At the rVV10 level, a sheet of VSe2H (two layers, parallel, Se over V) shows a binding energy per unit area between the two layers of 0.431 J/m². According to rVV10, an isolated sheet of SnAt₂ (bilayer, parallel stacking, At over Sn) has a binding energy per unit area between the two layers of 0.279 J/m².